First-principles data

ScCu in Cmcm / r2SCAN meta-GGA / distance to the convex hull 31 meV per atom / cohesive energy per atom 4.20 eV/atom / N(EF) 0.81 per eV per atom / unrenormalised electronic heat capacity coefficient 3.82 mJ/(mol K²) / D_calc 5.14 g/cm³